At the HSE06+D3 level, H<sub>6</sub>O<sub>2</sub>ICl (R3m) shows a cell volume (hexagonal axes, 30 atoms) of 433.8 Å³.
According to PBEsol, Ag<sub>2</sub>Se (silver selenide) (P-3m1) has a cell volume of 58.53 Å³, a number of atoms in the cell of 3 and a volume per atom of 19.51 Å³.
At the r2SCAN level, W<sub>2</sub>S<sub>5</sub>O (I4/mmm) shows a cell volume of 367.1 Å³ and a number of formula units Z of 2.
According to PET-OMat-S (machine-learned potential), Gd<sub>2</sub>CuO<sub>4</sub> (gadolinium cuprate) (I4/mmm) has a cell volume of 182.4 Å³ and a number of atoms in the cell of 14.
At the r2SCAN+rVV10 level, ScCu<sub>4</sub>O<sub>5</sub> (I4/m) shows a cell volume of 193.8 Å³ and a number of formula units Z of 2.
According to PBEsol, Ti<sub>4</sub>Ni<sub>4</sub>Ge<sub>2</sub>PtSi (Pm) has a cell volume (12 atoms) of 164.4 Å³.
According to optB86b-vdW, NbTe<sub>2</sub>I<sub>2</sub> (C2/m) has a cell volume (20 atoms) of 650.8 Å³.
According to r2SCAN, Sc<sub>5</sub>SbTe<sub>4</sub> (I4/m) has a cell volume of 510.3 Å³ and a number of atoms in the cell of 20.
According to PBEsol, Cu<sub>5</sub>Co<sub>4</sub> (I4/mmm) has a cell volume of 196.3 Å³, a number of formula units Z of 2 and a volume per atom of 10.90 Å³.
At the PBE level, WTaGeSi<sub>3</sub> (Amm2) shows a cell volume (12 atoms) of 175.0 Å³ and a volume per atom of 14.59 Å³.
At the MACE-MPA-0 (machine-learned potential) level, BiP (bismuth phosphide) (R3m) shows a cell volume (hexagonal axes, Z = 3) of 158.4 Å³.
According to r2SCAN+rVV10, HgIn2S4 (Fd-3m) has a cell volume of 1293 Å³, a number of atoms in the cell of 56 and a volume per atom of 23.09 Å³.
According to revTPSS, CaCl<sub>2</sub> (calcium chloride) (Fm-3m) has a cell volume of 304.1 Å³, a number of atoms in the cell of 12 and a volume per atom of 25.35 Å³.
At the MACE-MPA-0 (machine-learned potential) level, GaNiTi (I4mm) shows a cell volume of 83.76 Å³, a number of formula units Z of 2 and a volume per atom of 13.96 Å³.
At the r2SCAN+rVV10 level, MoVSe<sub>4</sub> (P-6m2) shows a cell volume of 123.7 Å³, a number of formula units Z of 1 and a volume per atom of 20.61 Å³.
According to PBE, Na3BS3 (R32) has a cell volume (hexagonal axes) of 468.5 Å³, a number of formula units Z of 3 and a volume per atom of 22.31 Å³.